Computed values

[DFT (r2SCAN)] Cr2Pd6Pt (space group Fmmm): DOS at EF = 1.06 per eV per atom
[DFT (r2SCAN)] arsenopyrite-type RuSbTe, Va_Te⁰ defect, Te-rich: formation enthalpy = 3.90 eV